First-principles data

orthorhombic RbEuHgSe3 (Cmcm) by r2SCAN+rVV10 => band centre from the Fermi level (filled shells, Hg 5d) -6.65 eV, electrons per atom (filled shells, Se 4p) 4.8, band centre from the Fermi level (filled shells, Se 4p) -1.61 eV